Computed values

With r²SCAN, we obtain for La8Sn5P [I-4] an energy above hull of 40 meV/atom, a cohesive energy of 4.66 eV/atom, a states at Fermi level of 0.81 per eV per atom, an unenhanced Sommerfeld coefficient of 26.9 mJ/(mol K²), a density of 6.28 g/cm³ and a formation energy with spin-orbit coupling of -1.007 eV/atom.
Calculations on Y3IrC4 [C2/m] with r²SCAN yield an energy above hull of 104 meV/atom, a cohesive energy of 6.68 eV/atom, a states at Fermi level of 0.24 per eV per atom, an unenhanced Sommerfeld coefficient of 4.56 mJ/(mol K²), a density of 6.81 g/cm³ and a formation energy with spin-orbit coupling of -0.431 eV/atom.
Calculations on NiRhZn6 [Fmmm] with r²SCAN yield an energy above hull of 97 meV/atom, a cohesive energy of 2.56 eV/atom, a states at Fermi level of 0.34 per eV per atom, an unenhanced Sommerfeld coefficient of 6.40 mJ/(mol K²) and a density of 8.70 g/cm³.
Calculations on Y2MgCu2 [Immm] with r²SCAN yield an energy above hull of 35 meV/atom, a cohesive energy of 3.74 eV/atom, a states at Fermi level of 0.64 per eV per atom, an unenhanced Sommerfeld coefficient of 7.55 mJ/(mol K²) and a density of 5.11 g/cm³.
With r²SCAN, we obtain for CaCr2Al9 [P6/mmm] an energy above hull of 130 meV/atom, a cohesive energy of 3.54 eV/atom, a states at Fermi level of 0.32 per eV per atom, an unenhanced Sommerfeld coefficient of 9.1 mJ/(mol K²) and a density of 3.21 g/cm³.
With r²SCAN, we obtain for AuZn2Sn [Cm] an energy above hull of 138 meV/atom, a cohesive energy of 2.42 eV/atom, a states at Fermi level of 0.32 per eV per atom, an unenhanced Sommerfeld coefficient of 3.00 mJ/(mol K²), a density of 9.39 g/cm³ and a formation energy with spin-orbit coupling of -0.014 eV/atom.
Calculations on FeRuIr [Imm2] with r²SCAN yield an energy above hull of 142 meV/atom, a cohesive energy of 6.02 eV/atom, a states at Fermi level of 0.97 per eV per atom, an unenhanced Sommerfeld coefficient of 6.87 mJ/(mol K²), a density of 14.54 g/cm³ and a formation energy with spin-orbit coupling of 0.002 eV/atom.
Calculations on MnCo3 [P-6m2] with r²SCAN yield an energy above hull of 199 meV/atom, a cohesive energy of 4.22 eV/atom, a states at Fermi level of 0.82 per eV per atom, an unenhanced Sommerfeld coefficient of 7.68 mJ/(mol K²) and a density of 8.34 g/cm³.
With r²SCAN, we obtain for Ti6IrGa3 [P2_1/m] an energy above hull of 71 meV/atom, a cohesive energy of 4.90 eV/atom, a states at Fermi level of 0.53 per eV per atom, an unenhanced Sommerfeld coefficient of 12.4 mJ/(mol K²), a density of 7.32 g/cm³ and a formation energy with spin-orbit coupling of -0.528 eV/atom.
With r²SCAN, we obtain for Fe4Ni5Zn [Pmmm] an energy above hull of 20 meV/atom, a cohesive energy of 4.45 eV/atom, a states at Fermi level of 0.51 per eV per atom, an unenhanced Sommerfeld coefficient of 12.1 mJ/(mol K²) and a density of 8.57 g/cm³.
Calculations on Ba4LaNb3O12 [Fmm2] with r²SCAN yield an energy above hull of 71 meV/atom, a cohesive energy of 6.41 eV/atom, a states at Fermi level of 0.15 per eV per atom, an unenhanced Sommerfeld coefficient of 7.2 mJ/(mol K²) and a density of 6.33 g/cm³.
Calculations on VNi4Al5 [P4/mmm] with r²SCAN yield an energy above hull of 17 meV/atom, a cohesive energy of 4.72 eV/atom, a states at Fermi level of 0.36 per eV per atom, an unenhanced Sommerfeld coefficient of 8.5 mJ/(mol K²) and a density of 5.67 g/cm³.
With r²SCAN, we obtain for Tl2UTe3O12 [R-3m] an energy above hull of 33 meV/atom, a cohesive energy of 4.31 eV/atom, a states at Fermi level of 0.10 per eV per atom, an unenhanced Sommerfeld coefficient of 4.0 mJ/(mol K²), a density of 6.89 g/cm³ and a formation energy with spin-orbit coupling of -1.472 eV/atom.
Calculations on BaRu2BP [I4mm] with r²SCAN yield an energy above hull of 0.0 meV/atom, a cohesive energy of 5.57 eV/atom, a states at Fermi level of 0.20 per eV per atom, an unenhanced Sommerfeld coefficient of 2.35 mJ/(mol K²) and a density of 6.72 g/cm³.
Calculations on Sc6C2NS3 [C2/m] with r²SCAN yield an energy above hull of 4 meV/atom, a cohesive energy of 6.19 eV/atom, a states at Fermi level of 0.18 per eV per atom, an unenhanced Sommerfeld coefficient of 5.0 mJ/(mol K²) and a density of 3.76 g/cm³.
Calculations on La5Se6 [C2/m] with r2SCAN+rVV10 yield an energy above hull of 38 meV/atom, a cohesive energy of 5.67 eV/atom, a states at Fermi level of 0.49 per eV per atom, an unenhanced Sommerfeld coefficient of 12.8 mJ/(mol K²) and a density of 5.81 g/cm³.